First-principles data

When LiCa2PtN2 [Pmmm] is calculated with r2SCAN+rVV10, the magnetic moment per formula unit is 0.00 μB.
We ran DFT-r2SCAN on Ti6VRh5 [Cmmm] and found that its magnetic moment per formula unit is 0.00 μB.
When VCrPt6 [P4/mmm] is calculated with DFT (LDA), the magnetic moment per formula unit is 3.85 μB.
When Ca7Ga3N2 [Cmmm] is calculated with DFT-r2SCAN, the magnetic moment per formula unit is 0.00 μB.
We ran DFT-r2SCAN on Y8NiZn2 [C2/m] and found that its magnetic moment per formula unit is 0.00 μB.
We ran DFT-r2SCAN on Fe2CoPt2Ni [P4mm] (remark: another spin order may be lower) and found that its magnetic moment per formula unit is 9.69 μB.
We ran DFT-HSE06 on Ca3Sb2 [P-3m1] and found that its magnetic moment per formula unit is 0.00 μB.
We ran rev-vdW-DF2 on Fe2AsI [P4mm] (remark: another spin order may be lower) and found that its magnetic moment per formula unit is 4.57 μB.
We ran DFT-HSE06 on TiVO4 [Pmn21] and found that its magnetic moment per formula unit is 1.00 μB.
When Mg6LaTi [P4/mmm] is calculated with BLYP (remark: not the ground state), the magnetic moment per formula unit is 1.07 μB.
We ran DFT-PBEsol on NbCo2Ni [P4/mmm] and found that its magnetic moment per formula unit is 0.75 μB.
We ran DFT-PBE on Ta3NiAl2B [Fd-3m] and found that its magnetic moment per formula unit is 0.00 μB.
We ran r2SCAN+rVV10 on RbBe3O2N [Amm2] and found that its magnetic moment per formula unit is 0.00 μB.
When Ra2Ba3Ta4O15 [P-3m1] is calculated with DFT-r2SCAN, the magnetic moment per formula unit is 0.00 μB.
When ScZrS3 [P3m1] is calculated with DFT-r2SCAN, the magnetic moment per formula unit is 0.00 μB.
We ran DFT-r2SCAN on CaGaN [P4/nmm] and found that its magnetic moment per formula unit is 0.00 μB.
We ran RPBE on Mn3SnP [R-3m] and found that its magnetic moment per formula unit is 0.00 μB.
We ran r2SCAN+rVV10 on AuIn31Sb32 [P-43m] and found that its magnetic moment per formula unit is 0.00 μB.
We ran r2SCAN+SOC on DyPtGa [Pnma] (remark: other calculations of this phase find no net moment) and found that its magnetic moment per formula unit is 4.82 μB.
When MgNiMnF6 [C2/m] is calculated with DFT-PBE, the magnetic moment per formula unit is 5.00 μB.
We ran DFT-r2SCAN on Ti2Ge2N5 [P-3m1] and found that its magnetic moment per formula unit is 0.00 μB.
When Ir4YBiO12 [C2/m] is calculated with DFT-PBEsol (remark: another spin order may be lower), the magnetic moment per formula unit is 3.66 μB.
When VOCl [Pmmn] is calculated with HSE12 (remark: other calculations of this phase find no net moment), the magnetic moment per formula unit is 2.00 μB.
When Cu2MoBr6 [R-3] is calculated with rev-vdW-DF2, the magnetic moment per formula unit is 2.00 μB.
We ran DFT-r2SCAN on Ti3Fe3C [Fd-3m] and found that its magnetic moment per formula unit is 4.5 μB.
We ran r2SCAN+rVV10 on RbGe2Br3Cl2 [Ama2] and found that its magnetic moment per formula unit is 0.00 μB.
We ran DFT-r2SCAN on LiCaSn [P-6m2] and found that its magnetic moment per formula unit is 0.00 μB.
When Zr(SO4)2 [Pnma] is calculated with r2SCAN+rVV10, the magnetic moment per formula unit is 0.00 μB.
When CaCoTi(PO4)3 [R3c] is calculated with DFT-r2SCAN, the magnetic moment per formula unit is 0.00 μB.
We ran DFT-HSE06 on BaMoF6 [R-3] and found that its magnetic moment per formula unit is 2.0 μB.
We ran DFT-r2SCAN on L12 FePd3 and found that its magnetic moment per formula unit is 4.41 μB.
We ran DFT-r2SCAN on CuInO [P-3] and found that its magnetic moment per formula unit is 0.00 μB.